| formula | symmetry | observed | theory | formation energy per atom [eV atom⁻¹] |
|---|---|---|---|---|
| triclinic Ge4 O10 Sn1 | No. 2 | - | HSE06 hybrid DFT | -1.67 |
| tetragonal Li2 Mo1 O4 | No. 122 | Li2 Mo1 O4 (hexagonal, R-3): formation enthalpy -1521 kJ/mol | r²SCAN+U | -2.23 |